Simulation summary

When TiNbVW (space group F-43m, #216) is calculated with DFT-LDA, the cell volume is 240.7 Å³ and the number of formula units Z is 4. When rock-salt lutetium monoselenide is calculated with PET-OMat-S (machine-learned potential), the cell volume (Z = 4) is 179.1 Å³ and the volume per atom is 22.38 Å³. When CuHg2GaSe4 (space group I-4, #82) is calculated with r2SCAN meta-GGA, the cell volume (Z = 2) is 406.0 Å³. We ran r2SCAN meta-GGA on Sc4C2As (space group Cmcm) and found that its cell volume (Z = 4) is 451.1 Å³. We ran optPBE-vdW on Ti3Ir (space group Cmcm) and found that its cell volume is 252.6 Å³ and its number of formula units Z is 4. When InTeS (space group P21/c) is calculated with r²SCAN+rVV10, the cell volume (Z = 4) is 331.3 Å³ and the volume per atom is 27.61 Å³. When ordered Hg0.5Zn0.5Te (space group P3m1, #156) is calculated with DFT (PBEsol), the cell volume is 124.2 Å³, the number of atoms in the cell is 4 and the volume per atom is 31.05 Å³. We ran optB88-vdW on stibnite-type bismuth sulfide and found that its cell volume (Z = 4) is 512.0 Å³. When Zr5SSe9 (space group Cm, #8) is calculated with PET-MAD-S 1.6+D3(BJ) (machine-learned potential), the cell volume is 754.5 Å³ and the number of formula units Z is 2. We ran r²SCAN+rVV10 on stannite-type Cu2CdSiTe4 and found that its cell volume (16 atoms) is 440.8 Å³ and its volume per atom is 27.55 Å³. When Mn13Fe3 (space group Amm2) is calculated with MEAM (force field), the cell volume (Z = 2) is 395.3 Å³. When Zr2Cu2Al (space group Cmmm) is calculated with r2SCAN meta-GGA, the cell volume (10 atoms) is 168.6 Å³ and the volume per atom is 16.86 Å³.